## Sn2AgLa2 in C2/m, (001) surface, Sn-terminated, with Ag beneath
r2SCAN results
electron work function: 3.8 eV

## Sc2Cu2Ba4O9 in Fmmm, (001) surface
r2SCAN results
electron work function: 5.0 eV

## CuGeAsSe in R3m, (10-11) surface, ending in Cu over As
r2SCAN results
electron work function: 5.2 eV

## Zn3Rh2IrZr3 in P-62m, (10-10) surface, slab thickness = 18.8 Å
r2SCAN results
electron work function: 3.9 eV

## ScVP in P4/nmm, (101) surface, ending in Sc over Sc
r2SCAN results
electron work function: 3.5 eV

## tolbachite (CuCl2) in C2/m, 2D sheet, 2 layers thick
r2SCAN+D3(BJ) results
remark: doubtful
electron work function: 6.7 eV

## RuAl8 in I4/mmm, (101) surface, 14.2 Å film
HSE06 results
electron work function: 4.2 eV